olivine LiScGeO4 / r2SCAN+U / shear modulus 63 GPa / Young modulus 157 GPa
Sc4O5 (I4/m, no. 87) / r²SCAN / shear modulus 103 GPa / Young modulus 258 GPa / Poisson's ratio ν 0.25 / mass density 4.13 g/cm3 / bulk modulus B 170 GPa / universal anisotropy index (5G_V/GR + KV/KR − 6) 0.22
LiY2SbO6 (R3, no. 146) / r²SCAN / shear modulus 64 GPa / Young modulus 164 GPa
Ba2InAsO (P21/m, no. 11) / r2SCAN+rVV10 / shear modulus 21.7 GPa / Young modulus 56.1 GPa / Poisson's ratio ν 0.29 / mass density 5.57 g/cm3 / bulk modulus B 44.4 GPa / universal anisotropy index (5G_V/GR + KV/KR − 6) 0.61
Cr2NiIr9 (P4/mmm, no. 123) / r²SCAN / shear modulus 199 GPa / Young modulus 492 GPa / Poisson's ratio ν 0.24 / mass density 19.1 g/cm3 / bulk modulus B 312 GPa / universal anisotropy index (5G_V/GR + KV/KR − 6) 0.29
Tl4SnTe3 (I4/mcm, no. 140) / r2SCAN+rVV10 / shear modulus 18.2 GPa / Young modulus 46.3 GPa / Poisson's ratio ν 0.27 / mass density 8.63 g/cm3 / bulk modulus B 33.6 GPa / universal anisotropy index (5G_V/GR + KV/KR − 6) 0.12 [lab value: density = 8.6 g/cm³ (tetragonal, directly measured)]
HfZrSn (P4/nmm) / r²SCAN / shear modulus 37.9 GPa / Young modulus 102 GPa / Poisson's ratio ν 0.34 / mass density 9.46 g/cm3 / bulk modulus B 108 GPa / universal anisotropy index (5G_V/GR + KV/KR − 6) 2.5
LaCo2Ga5 (Immm, no. 71) / r²SCAN / shear modulus 50 GPa / Young modulus 127 GPa
K5Ni2O4F (P4/nmm, no. 129) / r2SCAN+U / shear modulus 17 GPa / Young modulus 43 GPa
Sr4OI6 (P63mc, no. 186) / r2SCAN+rVV10 / shear modulus 13.2 GPa / Young modulus 34.5 GPa / Poisson's ratio ν 0.30 / mass density 4.90 g/cm3 / bulk modulus B 29.0 GPa / universal anisotropy index (5G_V/GR + KV/KR − 6) 0.03 [lab value: density = 4.79 g/cm³ (hexagonal, directly measured density)]
PtAu2Sn2Ge2 (C2/m, no. 12) / r²SCAN / shear modulus 30.9 GPa / Young modulus 83.6 GPa / Poisson's ratio ν 0.35 / mass density 11.1 g/cm3 / bulk modulus B 92.5 GPa / universal anisotropy index (5G_V/GR + KV/KR − 6) 1.8
TiNi4Zn (F-43m, no. 216) / r²SCAN / shear modulus 87.4 GPa / Young modulus 228 GPa / Poisson's ratio ν 0.31 / mass density 8.13 g/cm3 / bulk modulus B 195 GPa / universal anisotropy index (5G_V/GR + KV/KR − 6) 0.28
Li3V2(HPO4)2(PO4)2 (P1, no. 1) / r2SCAN+U / shear modulus 57 GPa / Young modulus 143 GPa
CrV2Te4 (Cm) / r²SCAN / shear modulus 35 GPa / Young modulus 86 GPa
C8H18BrLiN2O4 (Fdd2) / r2SCAN+rVV10 / shear modulus 6.6 GPa / Young modulus 17.2 GPa / Poisson's ratio ν 0.31 / mass density 1.52 g/cm3 / bulk modulus B 14.3 GPa / universal anisotropy index (5G_V/GR + KV/KR − 6) 3.7
AuF3 (P6122) / r2SCAN+rVV10 / shear modulus 12.1 GPa / Young modulus 32.2 GPa / Poisson's ratio ν 0.33 / mass density 7.11 g/cm3 / bulk modulus B 28.6 GPa / universal anisotropy index (5G_V/GR + KV/KR − 6) 1.1 [lab value: density = 6.75 g/cm³ (293 K)]
ErRh3Zn2 (P-3m1, no. 164) / r²SCAN / shear modulus 60 GPa / Young modulus 159 GPa
1T-TaSe2 / r2SCAN+rVV10 / shear modulus 30.5 GPa / Young modulus 74.3 GPa / Poisson's ratio ν 0.22 / mass density 8.49 g/cm3 / bulk modulus B 37.0 GPa / universal anisotropy index (5G_V/GR + KV/KR − 6) 3.4 [lab value: density = 8.569 g/cm³ (1T); TaSe2 (phase not stated): bulk modulus = 44 GPa]
Ru7B3 (P63mc) / r²SCAN / shear modulus 116 GPa / Young modulus 310 GPa / Poisson's ratio ν 0.34 / mass density 10.8 g/cm3 / bulk modulus B 313 GPa / universal anisotropy index (5G_V/GR + KV/KR − 6) 0.07 [lab value: density = 10.789 g/cm³ (X-ray)]
Sc5GeTe5 (C2/m, no. 12) / r2SCAN+rVV10 / shear modulus 40 GPa / Young modulus 99 GPa
Mn8Co16Si7B (Fm-3m, no. 225) / r²SCAN / shear modulus 124 GPa / Young modulus 317 GPa
K3SnTe3 (P21/c) / r2SCAN+rVV10 / shear modulus 9.0 GPa / Young modulus 22.7 GPa / Poisson's ratio ν 0.26 / mass density 3.71 g/cm3 / bulk modulus B 15.6 GPa / universal anisotropy index (5G_V/GR + KV/KR − 6) 0.20 [lab value: K3SnTe3 (monoclinic): density = 3.66 g/cm³ (X-ray density)]
Ba5Ge2Te2 (Cmce, no. 64) / r2SCAN+rVV10 / shear modulus 18.0 GPa / Young modulus 45.4 GPa / Poisson's ratio ν 0.26 / mass density 5.26 g/cm3 / bulk modulus B 32.0 GPa / universal anisotropy index (5G_V/GR + KV/KR − 6) 0.38
SrIn2Bi2 (P63/mmc) / r2SCAN+rVV10 / shear modulus 20.1 GPa / Young modulus 51.1 GPa / Poisson's ratio ν 0.27 / mass density 6.87 g/cm3 / bulk modulus B 36.9 GPa / universal anisotropy index (5G_V/GR + KV/KR − 6) 0.02